{"formula": "Sm3ZnO", "sg": "Cmcm, No. 63", "xc": "r²SCAN", "resistivity at 300 K of a square wire 8 nm wide in r2SCAN, with any correction for spin-orbit coupling [μΩ cm]": 99.3, "Drude lifetime of the electrons at 300 K [fs]": 7.09, "phonon-limited resistivity at 77 K by Ziman's formula in r2SCAN, with any correction for spin-orbit coupling [μΩ cm]": 19.30, "plasma energy in r2SCAN [eV]": 2.66, "rise of the phonon-limited resistivity with temperature at 300 K in r2SCAN, with any correction for spin-orbit coupling [% per K]": 0.350, "ratio of the highest to the lowest resistivity by direction in r2SCAN, with any correction for spin-orbit coupling": 1.47}